Calculated properties

| Crystal | Space group | Theory | ΔHf [eV/atom] |
|---|---|---|---|
| LaY2Au2Zn2Si4 | Immm | DFT (r2SCAN) | -0.67 |